DFT results

Co2LaSb2 (P4/nmm) was studied in r2SCAN, where its La 5d electron count per atom (filled states) equals 2.3, its occupied La 5d band centre relative to EF equals -2.64 eV, its La 4f electron count per atom (filled states) equals 0.2, its occupied La 4f band centre relative to EF equals -1.48 eV, its Co 3d electron count per atom (filled states) equals 8.0 and its occupied Co 3d band centre relative to EF equals -1.49 eV. CaCr2La2O12Ti2 (C2) was studied in r2SCAN+U, where its Ti 3d electron count per atom (filled states) equals 1.9, its mean energy of the filled titanium 3d states measured from the valence band edge equals -3.65 eV, its O 2p electron count per atom (filled states) equals 4.9 and its mean energy of the filled oxygen 2p states measured from the valence band edge equals -2.70 eV.